## TaMo2CrN2 (P4mm), Pb substituting for Ta, 1 in 4
PBEsol results
density of electronic states g(E) within roughly 0.4 eV on either side of the Fermi level: 0.520 states/eV per atom
DOS spin polarization near E_F: 12.04 %
net spin magnetisation per cell: 7.344 μ_B
maximum spin magnetic moment on a single atom: 1.888 μ_B

## tetragonal MgRh4In3 (I4/mmm, no. 139), In-site Tl (Tl_In) (site 1 of 2), 16.7% Tl doping
r²SCAN+SOC results
density of electronic states g(E) within roughly 0.4 eV on either side of the Fermi level: 0.250 states/eV per atom

## orthorhombic VBr2I (Cmcm, no. 63), Br-site Cl (Cl_Br), 1 of 16 replaced
r²SCAN+D3(BJ) results
remark: doubtful: the cells may differ in a second way, such as a distortion that only some of them made, so their differences needn't come from the stated change
density of electronic states g(E) within roughly 0.4 eV on either side of the Fermi level: 0.337 states/eV per atom
DOS spin polarization near E_F: 99.26 %

## trigonal HfZr4NbN6 (P3m1, no. 156), neutral Zr vacancy (V_Zr) (site 3 of 4), cell size N_atoms = 36
HSEsol results
density of electronic states g(E) within roughly 0.4 eV on either side of the Fermi level: 0.225 states/eV per atom

## rhombohedral MgB (R-3m, no. 166)
PBEsol results
density of electronic states g(E) within roughly 0.4 eV on either side of the Fermi level: 0.225 states/eV per atom

## monoclinic Pt3In (C2/m, no. 12)
rMS-RPBEl results
density of electronic states g(E) within roughly 0.4 eV on either side of the Fermi level: 0.642 states/eV per atom

## monoclinic Fe3Co2Ni7 (C2, no. 5), under biaxial strain of -2% in the (001) plane
LDA results
density of electronic states g(E) within roughly 0.4 eV on either side of the Fermi level: 0.802 states/eV per atom
DOS spin polarization near E_F: -52.83 %
maximum spin magnetic moment on a single atom: 2.844 μ_B

## MnWO4 (P-1), neutral W vacancy, 36-atom cell
HSE06 results
density of electronic states g(E) within roughly 0.4 eV on either side of the Fermi level: 0.047 states/eV per atom
DOS spin polarization near E_F: 98.75 %
net spin magnetisation per cell: 2 μ_B
maximum spin magnetic moment on a single atom: 4.476 μ_B

## orthorhombic TiV2Si6 (C222, no. 21), neutral Si vacancy (Vac_Si) (next to 5 Si, 1 Ti and 4 V), cell size N_atoms = 36
r²SCAN results
density of electronic states g(E) within roughly 0.4 eV on either side of the Fermi level: 0.430 states/eV per atom

## monoclinic Ba3Au2In7 (C2/m, no. 12)
BEEF-vdW results
density of electronic states g(E) within roughly 0.4 eV on either side of the Fermi level: 0.478 states/eV per atom

## monoclinic Sc4Sb2PS (P2/m, no. 10), neutral Sc vacancy (V_Sc) (next to 2 P, 1 S and 3 Sb), cell size N_atoms = 32
PBEsol results
density of electronic states g(E) within roughly 0.4 eV on either side of the Fermi level: 0.401 states/eV per atom

## triclinic Pd2PtTeS4Se (P1, no. 1)
r²SCAN+D3(BJ) results
density of electronic states g(E) within roughly 0.4 eV on either side of the Fermi level: 0.327 states/eV per atom
Γ-point frequency of the computational cell's topmost phonon branch: 320.0 cm^-1
Pt3TeS4Se–Pd3TeS4Se mixing energy (R3 endmembers as reference): 4.131 meV per atom